According to r²SCAN+U, the (110) surface of NiTa2O6 in P42/mnm (ending in 2 O over O, from the bulk band edges) has a surface ionization energy of 7.95 eV.

According to r²SCAN+rVV10, the (001) surface of AgHg2AlSe4 in I-42m has a surface ionization energy of 5.61 eV.

At the r²SCAN+D4+SOC level, a (001) slab of orthorhombic BiF₃ (bismuth(III) fluoride) in Cmcm, orthorhombic (10.9 Å thick layer) shows a surface ionization energy of 8.61 eV.

At the HLE17 level, trigonal Al₂WO₆(112̄0) in P3̄1m, trigonal (9.5 Å thick layer) shows a surface ionization energy of 9.12 eV.

According to DFT (r2SCAN), the (100) surface of RbSm3F10 in Fm-3m (ending in Sm over half a plane of Rb and 4 F, from the bulk band edges) (remark: 4f levels left out) has a surface ionization energy of 7.91 eV.

At the r²SCAN+rVV10 level, the (100) surface of AuI in P42/ncm (ending in half a plane of Au over I, from the bulk band edges) shows a surface ionization energy of 5.41 eV.

According to hybrid DFT (HSE06), the (100) surface of BaLaFeO4 in I4mm (5.6 Å film) has a surface ionization energy of 4.12 eV.

According to hybrid DFT (HSE06), a (011̄2) slab of alarsite (aluminum orthoarsenate) (O termination above O, from the bulk band edges) has a surface ionization energy of 9.40 eV.

At the r²SCAN+rVV10 level, orthorhombic Ba₂ZnP₂(010) in Ibam, orthorhombic shows a surface ionization energy of 2.61 eV.

According to DFT (r2SCAN), the (110) surface of β-Li3PO4 in Pmn21 has a surface ionization energy of 6.15 eV.

At the hybrid DFT (HSE06) level, tetragonal BaLa₂MnS₅(101) in I4/mcm, tetragonal (a half layer of S termination above S and La, from the bulk band edges) shows a surface ionization energy of 5.95 eV.

At the DFT (r2SCAN) level, tetragonal CaLa₂Cu₂O₆(101) in I4/mmm, tetragonal (CuO termination above O, from the bulk band edges) shows a surface ionization energy of 4.22 eV.